DFT results

Crystal  Space group  Theory  Result
HgMg4STe4  R3m  LDA  unit cell volume (hexagonal axes) 930.0 Å³; number of formula units Z 3; volume per atom 31.00 Å³
Y2C3N6  C2/m  r2SCAN  cell volume (Z = 2) 280.4 Å³
potassium hexafluoroaurate(V) (KAuF6)  R-3m  r2SCAN  conventional cell volume (hexagonal axes) 363.1 Å³; number of formula units Z 3; volume per atom 15.13 Å³
In2B3AsBi4  R3m  LDA  unit-cell volume (hexagonal axes, Z = 3) 696.9 Å³
ordered Sr0.25Ca0.75O  Pm-3m  PBEsol  volume of the unit cell (8 atoms) 116.3 Å³
CuLiO2  C2/m  PBEsol  volume of the conventional unit cell (8 atoms) 74.33 Å³
VCo  Pm-3m  r2SCAN  cell volume (2 atoms) 24.11 Å³; volume per atom 12.05 Å³
Mg14Sc2N3  P-3m1  r2SCAN  cell volume 362.3 Å³; number of formula units Z 1